{"compound": "VCaNaO4", "space_group": "Cmcm", "method": "r²SCAN", "vib. entropy (50 K) [J/(mol K)]": 11.2, "vib. entropy (100 K) [J/(mol K)]": 41.3, "vib. entropy (200 K) [J/(mol K)]": 102.2, "vib. entropy (298 K) [J/(mol K)]": 151.2, "vib. entropy (600 K) [J/(mol K)]": 255.5, "vib. entropy (1000 K) [J/(mol K)]": 340.2}